{"compound": "SiPN3", "space_group": "P21", "method": "r²SCAN", "bulk over shear modulus": 1.26, "longitudinal sound speed [km/s]": 10.1, "transverse sound speed [km/s]": 6.24, "mean sound speed [km/s]": 6.88, "Debye temperature [K]": 916, "minimum lattice thermal conductivity [W/(m K)]": 2.5}
{"compound": "a-Hf0.66Si0.34O2", "method": "r2SCAN+rVV10", "remark": "a learned potential made the glass", "density [g/cm³]": 6.83}
{"compound": "BaAu2SnSeS3", "space_group": "P1", "method": "r2SCAN + spin-orbit coupling", "remark": "The undoped crystal's own electrons and holes change the coefficient by 10 μV/K or more up to 10¹⁸ per cm³ at 900 K, and the second set's often at heavier doping and lower temperature too. Those values hang on the gap, and on giving electrons and holes the same relaxation time. r2SCAN usually makes a gap too narrow. HSE06 gives these bands a gap of 1.42 eV", "undoped carriers of each sign (600 K) [per cm³]": 2.6e+15, "undoped carriers of each sign (900 K) [per cm³]": 1.3e+17}
{"compound": "TaNb3V2C3", "space_group": "P3m1, no. 156", "system": "neutral antisite Nb on the Ta sublattice, 36-atom supercell, referenced to the pure elements", "method": "r2SCAN+SOC", "remark": "doubtful: it includes the strain energy of another functional's geometry", "formation energy [eV]": 0.20}
{"compound": "LaCoAl5", "space_group": "P4/mmm, no. 123", "method": "GGA-PBEsol", "volume [Å³/atom]": 18.2}
{"compound": "LaAgTeS", "space_group": "R-3m, no. 166", "method": "r2SCAN+rVV10", "volume [Å³/atom]": 27.7}
{"compound": "Sn3Ge7", "space_group": "I-4m2", "method": "PET-OMat-S (machine-learned potential)", "volume [Å³/atom]": 27.6}
{"compound": "CdTaNi2", "space_group": "P4/mmm, no. 123", "method": "GGA-PBEsol", "elastic constant C13 [GPa]": 104.3, "elastic constant C33 [GPa]": 203.5, "elastic constant C44 [GPa]": 57.36, "Poisson's ratio (Hill average)": 0.331, "longitudinal speed of sound in a polycrystal [km/s]": 4.402, "transverse speed of sound in a polycrystal [km/s]": 2.215}